Computed values

Q: What does r2SCAN+D4 give for chalcopyrite ZnGeP2 (I-42d)?
A: The second-order elastic constant C33 is 138 GPa, the second-order elastic constant C44 is 72.4 GPa and the second-order elastic constant C66 is 71.3 GPa.

Q: What does HSE give for barium hexafluororhodate(IV) (BaRhF6) (R-3, no. 148)?
A: The calculated E_gap is 2.32 eV.

Q: What does r²SCAN give for Sr8Fe3N8 (C2/m, no. 12) (remark: metallic, and in good metals electrons carry most of the heat)?
A: The K/μ is 1.82, the longitudinal sound velocity is 5.02 km/s, the shear wave velocity is 2.83 km/s, the average sound velocity is 3.15 km/s, the Debye temperature is 352 K and the minimum phonon thermal conductivity is 0.84 W/(m·K).

Task: estimate the r²SCAN result for the (210) surface plane of Ca2Pt2O7 (Fd-3m, no. 227).
Answer: surface energy 1.58 J/m²

Q: What does r²SCAN give for La2Al3Ge4 (Cmce, no. 64)?
A: The average interband contribution to Im(ε) in the 800–2500 nm range is 39.

Task: estimate the r2SCAN, from the optical spectrum result for Ti7N8 (Fm-3m, no. 225).
Answer: ω_p,intra 5.36 eV

Q: What does r2SCAN shifted to the HSE06 gap give for NaAg2CuCl6 (P1, no. 1)?
A: The n (λ = 589 nm, E at 28° to c) is 1.03, the refractive index at 589 nm in a direction 24° from the a axis is 1.35 and the refractive index at 589 nm for light polarized at 32° to b is 1.87.

Q: What does r2SCAN+U give for MgFe3Cr8O16 (P-4m2)?
A: The electron band mass is 1.00 m_0.

Task: estimate the r2SCAN+rVV10 result for amorphous Se0.6Si0.4 (remark: a learned potential made the glass; its conductivities tend to be high).
Answer: Cahill-Pohl minimum thermal conductivity at 300 K 0.31 W/(m·K), Cahill–Pohl κ_min in the high-temperature limit 0.32 W/(m·K), longitudinal acoustic (LA) sound velocity v_LA 2.62 km/s and transverse sound velocity v_t 1.48 km/s

Task: estimate the r²SCAN result for VPdAsO (P4/nmm).
Answer: largest sphere-integrated spin magnetic moment 1.75 μB

Q: What does r2SCAN+rVV10 with HSE06 band edges give for an indium atom occupying a cadmium lattice site in CaCdSn2Se4 (P2/m, no. 10) (in the growth that favours it most)?
A: The defect formation energy E^f for a mid-gap Fermi level is 0.14 eV.

Task: estimate the r2SCAN with HSE06 band edges result for Ba vacancy in Ba2Zr7O16 (R-3) (in the growth that favours it most).
Answer: formation energy in the +3 charge state with the Fermi level at the valence band maximum -0.11 eV, formation energy in the +1 charge state with the Fermi level at the valence band maximum 1.37 eV, formation energy in the 0 charge state with the Fermi level at the valence band maximum 2.75 eV and formation energy in the -2 charge state with the Fermi level at the valence band maximum 5.54 eV

Task: estimate the r²SCAN result for CoRhAl2 (P4/mmm).
Answer: average interband contribution to Im(ε) in the 800–2500 nm range 26

Q: What does r²SCAN give for CaZn2Ge2 (C2/m, no. 12)?
A: The Ca 3d contribution to N(E_F) in states per eV per Ca atom is 0.086, the Zn 3d contribution to N(E_F) in states per eV per Zn atom is 0.006, the Ge 4s contribution to N(E_F) in states per eV per Ge atom is 0.034 and the Ge 4p contribution to N(E_F) in states per eV per Ge atom is 0.12.

Q: What does r2SCAN + SOC give for conduction electrons in CaBi2F12 (P-1, no. 2)?
A: The thermoelectric power (TEP) at 900 K with doping of 1e+18 per cubic centimetre is -654 uV/K, the thermoelectric power (TEP) at 900 K with doping of 1e+19 per cubic centimetre is -456 uV/K, the thermoelectric power (TEP) at 900 K with doping of 1e+20 per cubic centimetre is -261 uV/K and the thermoelectric power (TEP) at 900 K with doping of 1e+21 per cubic centimetre is -86 uV/K.

Q: What does r²SCAN give for Ag2Sc4BiAsSe4 (C222, no. 21) (remark: doubtful)?
A: The hole eff. mass (directional harmonic avg.) is 1.643 m_0.

Q: What does r²SCAN give for Ta6Au3N2 (C2/m, no. 12)?
A: The bulk modulus K is 219 GPa.

Task: estimate the HSE result for Pt3Zn2Al (Cmmm, no. 65).
Answer: ΔH_f -0.87 eV per atom

Task: estimate the BLYP result for barium magnesium fluoride (BaMgF4) (Cmc21, no. 36).
Answer: ΔH_f -3.86 eV per atom

Task: estimate the r²SCAN result for Cd3Sn (Pmmn, no. 59).
Answer: mass per unit volume 7.80 g/cm³, formation energy with respect to competing phases 105 meV/atom, E_coh per atom 1.51 eV per atom and electronic DOS g(E_F) 0.35 per eV per atom

Q: What does r2SCAN+U give for Na4CoPd3O8 (C2/m, no. 12)?
A: The hole effective mass at 30° from the c* axis is 1.7 m_0, the hole effective mass along the b axis is 1.9 m_0 and the hole effective mass at 9° from [10−1] is 20 m_0.

Q: What does r2SCAN+rVV10 give for C15H12ClN3O4 (Cc, no. 9)?
A: The closest H–N contact distance is 1.03 Å, the closest C–H contact distance is 1.08 Å, the closest O–N contact distance is 1.23 Å, the closest C–O contact distance is 1.24 Å, the closest C–N contact distance is 1.28 Å and the C–C nearest-neighbor distance is 1.37 Å.

Task: estimate the HSE result for C13H9N3O4Se (P-1, no. 2).
Answer: calculated E_gap 3.08 eV

Q: What does r²SCAN give for 2H-barium nickelate?
A: The mass per unit volume is 6.14 g/cm³ and the E_coh per atom is 5.00 eV per atom.